Simulation summary

- Zn2Si2SbAs3 in C2, O_{As} defect, site 4c at 0.25 0.27 0.74: r2SCAN with HSE06 band edges 300 K emission peak width (FWHM) for capture of a CBM electron by the 0 charge state 0.24 eV
- rutile TiO2, Li_{i} defect: DFT-HSE06 (remark: further charges may be stable) FWHM at 300 K of the luminescence from hole capture by a centre of charge 0 0.66 eV